K2AcLaSe4 (space group P2/m) | r2SCAN | volume 33.6 Å^3/atom